First-principles data

RbCoF3 (space group Pm-3m, No. 221); r2SCANh; computed minimum direct energy gap: 3.85 eV
Mg3MnN4 (space group Pmn2_1, No. 31); r2SCAN; Mn 3d contribution to N(EF) in states per eV per Mn atom: 1.16; N 2p contribution to N(EF) in states per eV per N atom: 0.37
InGeSe3 (space group R-3, No. 148); HSE06; computed minimum direct energy gap: 1.82 eV
Cu2TeCl6 (space group R-3, No. 148), sheet, 1 layer thick; r2SCAN+D3(BJ); formation energy: -0.60 eV atom⁻¹
IrCu2Al (space group F-43m); LAK; density of states N(E) averaged over approximately EF ± 0.2 eV: 0.335 states/eV per atom; ⟨vF⟩: 7.573 10⁵ m/s
SrCaYRuO6(011) (space group Pc, No. 7), a half layer of Y termination above CaO, from the bulk band edges; r2SCAN; surface ionization energy: 3.35 eV
LiAgIrF6 (space group C2/c, No. 15); r2SCAN; E_hull: 11 meV per atom; E_coh per atom: 3.80 eV atom⁻¹; crystallographic density Dx: 5.73 g/cc; heat of formation with spin-orbit effects included: -1.957 eV atom⁻¹
CdHg3ZnSe5 (space group Imm2, No. 44); SOGGA11; hole effective mass mh* harmonically averaged over directions: 0.189 m_0; GH: 16.24 GPa; Young's modulus (Voigt–Reuss–Hill average): 42.53 GPa; VRH Poisson's ratio: 0.310; polycrystalline longitudinal sound velocity: 3.043 km s⁻¹
LaPtAlN (space group P4/nmm); r2SCAN; absolute value of eQV_zz/h at the aluminum nucleus: 11.9 MHz; maximum aluminum nuclear quadrupole resonance (NQR) frequency: 3.57 MHz; nitrogen electric field gradient (Vzz): -2.45 ×10²¹ V/m²; asymmetry parameter of the electric field gradient at N: 0.00; absolute value of eQV_zz/h at the nitrogen nucleus: 1.21 MHz; maximum nitrogen nuclear quadrupole resonance (NQR) frequency: 0.906 MHz
AmCl5 (space group P-1, No. 2); r2SCAN+rVV10; V/N: 26.7 Å^3/atom
La2Cu3Al (space group P63/mmc); PET-OMat-S (machine-learned potential); GH: 29.28 GPa; Young's modulus (Voigt–Reuss–Hill average): 75.55 GPa; C11: 92.06 GPa; C12: 45.47 GPa; C13: 35.56 GPa; C33: 124.1 GPa
Ag2AsS3 (space group Imm2), (010) surface, 11.4 Å film; PBEsol; surface energy σ: 0.23 J/m²